Compound  Space group  System  Method  Remark  Result
HfRuC  P6̄2m, no. 189  -  r2SCAN  -  electronic density of states at the Fermi level N(EF) 0.43 per eV per atom
Pt6CdSn  P4/mmm  -  r2SCAN  -  interband contribution to ε2 at 3 eV 15; interband contribution to ε2 at 5 eV 6.4
Hf₅Ta  P6̄2m, no. 189  -  HSE06  -  average volume per atom 21.9 Å^3/atom
ZnS  P3m1, no. 156  point defect V_Zn⁰, Wyckoff position 1c at (2/3, 1/3, 0.3), Zn-rich limit  r2SCAN  -  formation energy before geometry optimization 4.79 eV
film of Ru₂Si on AlP(110)  -  -  r²SCAN with HSE06 band edges  this method failed a lab check: a barrier's change between two contacts on one III–V crystal; this method failed a lab check: a barrier's change between two nitrides or other such compounds on Si or Ge  Ec − EF at the interface 0.535 eV; EF − Ev at the interface 1.72 eV
SrAg2GaGe  I4mm  -  r2SCAN  -  Vzz(Sr) 1.59 ×10²¹ V/m²; quadrupole asymmetry parameter for strontium 0.00; Sr NQCC (absolute value) 11.8 MHz; highest NQR transition frequency for Sr 1.96 MHz; Vzz(Ag) -3.80 ×10²¹ V/m²; quadrupole asymmetry parameter for silver 0.07
Ca₁₂Bi₄N₃S  Im3̄m, no. 229  -  r²SCAN+rVV10  -  electronic density of states at the Fermi level N(EF) 0.15 per eV per atom
HfCr₂SiC₄  P3m1, no. 156  -  PBEsol  -  mean density of states in a window of roughly ±0.2 eV centred on EF 0.483 states/eV per atom
Hf₂ON₂  P1, no. 1  point defect Fe_Hf, site at 0.04 0.25 0.78, multiplicity 1, Wyckoff letter a  r²SCAN with HSE06 band edges  further charges may be stable  ZPL position for hole capture by a center of charge -2 1.87 eV; dFC (hole capture, initial charge state -2) 0.76 eV; average phonon energy ⟨ħω⟩ for hole trapping at a defect of charge -2 46 meV; lower limit of the Huang-Rhys parameter for hole capture at q = -2 16.7; ΔEb (classical, nonradiative hole capture, q = -2) 0.40 eV; emission peak energy for radiative hole capture in charge state -2 1.11 eV
LuCu4In  F-43m  (100) surface  r2SCAN  -  surface energy γ 1.66 J/m2
Ca₂Cr₃O₈  P1̄, no. 2  -  r²SCAN+U  -  mean Bader atomic volume of calcium 12.2 Å3; mean Bader atomic volume of chromium 6.9 Å3; mean Bader atomic volume of oxygen 13.4 Å3
CuPbAsO₄  P1̄, no. 2  ε_biax = +1.5% in the (001) plane, all other strains zero  PET-OMat-S (machine-learned potential)  -  E_strain 1.883 meV/atom; mean in-plane stress (negative in compression) 1.156 GPa